First-principles data

W2FeB2 (Immm) | DFT (r2SCAN) | unit-cell volume (10 atoms) 103.4 Å³ | volume per atom 10.34 Å³
BeCu2GeSe4 (I-4) | hybrid DFT (HSE06) | conventional cell volume (Z = 2) 326.3 Å³
SrCdSn (P63mc) | DFT (PBE) | unit-cell volume (6 atoms) 179.0 Å³ | volume per atom 29.83 Å³
U3Ru2NiAl3 (P-62m) | DFT (r2SCAN) (remark: doubtful) | volume of the conventional unit cell (Z = 1) 163.5 Å³
MgCo2In (Fm-3m) | DFT (r2SCAN) | unit cell volume (Z = 4) 222.7 Å³
Nb2AsP (Cm) | PET-MAD-S 1.6 (machine-learned potential) | conventional cell volume 268.2 Å³ | number of formula units Z 4
Cd5Zn3SSe7 (R3m) | PET-OMat-S (machine-learned potential) | cell volume (hexagonal axes) 1297 Å³ | number of formula units Z 3 | volume per atom 27.03 Å³
ordered SnSi1.5Ge0.5C2 (R3m) | DFT-LDA | unit cell volume (hexagonal axes, 30 atoms) 417.2 Å³
Mg2GaBi2 (P-3m1) | DFT (PBEsol) | unit cell volume (5 atoms) 137.9 Å³
GaB4As5 (Imm2) | DFT (r2SCAN) | cell volume (20 atoms) 305.1 Å³
SnGe13Si2 (P3m1) | GFN1-xTB (tight binding) | conventional cell volume 391.0 Å³ | number of atoms in the cell 16 | volume per atom 24.44 Å³
In5AlP6 (Pm) | SevenNet-0 (machine-learned potential) | cell volume V 305.1 Å³ | number of formula units Z 1 | volume per atom 25.42 Å³
MgAg2SiO4 (I-4) | MACE-MPA-0 (machine-learned potential) | volume of the conventional unit cell 218.0 Å³ | number of formula units Z 2 | volume per atom 13.62 Å³
Cs2SeI4 (I4/mmm) | CHGNet 0.3.0+D3(BJ) (machine-learned potential) | unit cell volume (Z = 2) 693.4 Å³
ThRhAs (P-42m) | DFT (r2SCAN) | conventional cell volume (12 atoms) 279.4 Å³ | volume per atom 23.28 Å³
Co4PtNi (P-6m2) | MACE-MPA-0 (machine-learned potential) | cell volume V 72.11 Å³ | number of atoms in the cell 6
CrCuTe4 (P2/m) | DFT (r2SCAN) | volume of the conventional unit cell (Z = 1) 162.1 Å³ | volume per atom 27.02 Å³
MgDy3Ni3 (Pnma) | DFT (PBE) | unit cell volume 560.8 Å³ | number of formula units Z 4 | volume per atom 20.03 Å³
Ga2AlNAs2 (P3m1) | DFT (r2SCAN) | unit cell volume (Z = 2) 225.4 Å³
Ac2O2Se (P-3m1) | DFT (r2SCAN) | unit-cell volume (5 atoms) 115.7 Å³
Mg2Zn2SiGeO8 (Imm2) | SevenNet-l3i5 (machine-learned potential) | cell volume V 287.0 Å³ | number of formula units Z 2 | volume per atom 10.25 Å³
Pb2In2O5 (Ima2) | PBE+D3 | volume of the conventional unit cell 607.7 Å³ | number of formula units Z 4 | volume per atom 16.88 Å³
ordered Sn0.25Ge0.75 (P3m1) | MACE-MPA-0 (machine-learned potential) | unit cell volume 209.8 Å³ | number of atoms in the cell 8
RbCd(CO3)F (P-6) | DFT (r2SCAN) | cell volume V 107.0 Å³ | number of formula units Z 1
LaCo2Ga2B (P4/mmm) | DFT (r2SCAN) | cell volume V (6 atoms) 90.72 Å³ | volume per atom 15.12 Å³
AuAl (P213) | DFT (r2SCAN) | unit cell volume 132.3 Å³ | number of formula units Z 4
AuCu2Zn (I-4m2) | TM | unit cell volume (8 atoms) 106.2 Å³
HfSSe (P3m1) | rVV10 | volume of the conventional unit cell 289.1 Å³ | number of atoms in the cell 12
W3Se4 (P63/m) | hybrid DFT (HSE06) | unit cell volume 281.9 Å³ | number of atoms in the cell 14
infinite-layer nickelate GdNiO2 | DFT (r2SCAN) | volume of the conventional unit cell 47.58 Å³ | number of formula units Z 1 | volume per atom 11.90 Å³
RbNaGd2O4 (Cmcm) | DFT (PBE) | unit cell volume 537.3 Å³ | number of atoms in the cell 32 | volume per atom 16.79 Å³
alpha-CsSb | DFT (PBE) | unit cell volume (Z = 8) 798.7 Å³